First-principles data

ScPd2Au [Pmmn] by DFT-r2SCAN -> mean Bader basin volume (Sc) 10.1 Å³, mean Bader basin volume (Pd) 17.9 Å³, mean Bader basin volume (Au) 20.2 Å³
HfWTi2Si4 [Pmm2], at 9 GPa by DFT-r2SCAN -> lattice constant a 3.002 Å, lattice constant b 8.125 Å, lattice constant c 4.801 Å, density 8.088 g/cm³, mean distance to the nearest neighbour 2.590 Å, shortest distance from Ti to its first shell of neighbours 2.557 Å
As2Te2Se [P21/m] by DFT-PBEsol -> volume 27.2 Å³ per atom
PbSe2 [P-3m1] by r²SCAN+rVV10 -> magnetic moment 0.00 μB per atom